[PET-OMat-S (machine-learned potential)] W3Cu2 in I4/mmm, #139: formation energy from the elements = 0.31 eV/atom
[PBEsol] RuCuCo in P3m1, #156: formation energy from the elements = 0.19 eV/atom
[PBEsol] LaSiO in C2/m, #12: formation energy from the elements = -2.16 eV/atom
[HSE06] LuZnAl in Imma (remark: doubtful: it includes the strain energy of another functional's geometry): formation energy from the elements = -0.43 eV/atom
[PBEsol] NaScAg2Cl6 in R3, #146: formation energy from the elements = -1.42 eV/atom
[r2SCAN] FeGa2S4 in I-42m, #121: formation energy from the elements = -0.75 eV/atom
[r2SCAN] Sr2B3C12PN3 in P321: formation energy from the elements = -0.58 eV/atom
[r2SCAN] In5P2AsSb2 in R3m, #160: formation energy from the elements = -0.28 eV/atom
[r2SCAN] ScHfZn3 in Cmcm, #63: formation energy from the elements = -0.33 eV/atom
[MS2] Na2Ti2As2O in I4/mmm, #139: formation energy from the elements = -1.33 eV/atom
[r2SCAN] ZnCoON in P4/nmm, #129: formation energy from the elements = -0.46 eV/atom
[r2SCAN+rVV10] TlInGeCl6 in P312, #149: formation energy from the elements = -1.21 eV/atom
[r2SCAN+U] Mn4(PO4)3 in P-1, #2: formation energy from the elements = -2.37 eV/atom
[r2SCAN+rVV10] Pb3CdSe4 in R-3m, #166: formation energy from the elements = -0.66 eV/atom
[rev-vdW-DF2] TaNbRh4Al6 in I4/mmm, #139: formation energy from the elements = -0.77 eV/atom
[r2SCAN+U] SrMnGa2O6 in P42/mmc: formation energy from the elements = -2.18 eV/atom